Calculated properties

2D heterostructure YOI/WTe2
functional: HSE06 with r2SCAN's spin-orbit shift
calculated energy gap of WTe2: 1.14 eV
calculated energy gap of YOI: 4.44 eV

2D heterostructure Mo0.5W0.5Te2/HfNBr
functional: HSE06 with r2SCAN's spin-orbit shift
calculated energy gap of HfNBr: 2.97 eV
calculated energy gap of Mo0.5W0.5Te2: 1.29 eV

PtSSe on MoTeS
functional: HSE06 with r2SCAN's spin-orbit shift
calculated energy gap of MoTeS: 1.49 eV
calculated energy gap of PtSSe: 2.11 eV

2D heterostructure SrFI/CdI2
functional: HSE06 with r2SCAN's spin-orbit shift
calculated energy gap of CdI2: 3.12 eV
calculated energy gap of SrFI: 5.42 eV

2D heterostructure ZrSe2/PdSe2
functional: HSE06 with r2SCAN's spin-orbit shift
calculated energy gap of PdSe2: 2.252 eV
calculated energy gap of ZrSe2: 1.075 eV

2D heterostructure WSeTe/PtSSe
functional: HSE06 with r2SCAN's spin-orbit shift
calculated energy gap of PtSSe: 2.11 eV
calculated energy gap of WSeTe: 1.49 eV

2D heterostructure AlOCl/InSe
functional: HSE06 with r2SCAN's spin-orbit shift
calculated energy gap of InSe: 2.39 eV
calculated energy gap of AlOCl: 7.51 eV

2D heterostructure MoSi2N4/WSi2N4
functional: HSE06 with r2SCAN's spin-orbit shift
calculated energy gap of WSi2N4: 2.73 eV
calculated energy gap of MoSi2N4: 2.40 eV